Simulation summary

When ZnCs3P2H (#8) (start: HSE06) is calculated with derived from G₀W₀@HSE06, the widening of HSE06's gap by G0W0 is 0.82 eV. We ran derived from G₀W₀@HSE06 on K2VO5F (#62) (start: HSE06) and found that its widening of HSE06's gap by G0W0 is 2.12 eV. We ran derived from G₀W₀@HSE06 on Cs5H23 (P3) (start: HSE06) and found that its widening of HSE06's gap by G0W0 is 2.02 eV. We ran derived from G₀W₀@HSE06 on cesium hexachloroplumbate(IV) (Cs2PbCl6) (#225) and found that its widening of HSE06's gap by G0W0 is 1.40 eV. We ran derived from G₀W₀@HSE06 on rhombohedral cesium lead fluoride and found that its widening of HSE06's gap by G0W0 is 1.89 eV. We ran derived from G₀W₀@HSE06 on Rb2Pb(TeO3)2 (R-3m) and found that its widening of HSE06's gap by G0W0 is 1.00 eV. We ran derived from G₀W₀@HSE06 on Sr2BN5 (#187) (start: HSE06) and found that its widening of HSE06's gap by G0W0 is 1.26 eV. When Li9C4N11 (#82) is calculated with derived from G₀W₀@HSE06, the widening of HSE06's gap by G0W0 is 1.98 eV. When BaAgSF (P4/nmm) is calculated with derived from G₀W₀@HSE06, the widening of HSE06's gap by G0W0 is 0.55 eV. We ran derived from G₀W₀@HSE06 on PdK2I3Cl (#38) and found that its widening of HSE06's gap by G0W0 is 1.42 eV. When NH4SnI5 (P-42m) (start: HSE06) is calculated with derived from G₀W₀@HSE06, the widening of HSE06's gap by G0W0 is 0.81 eV.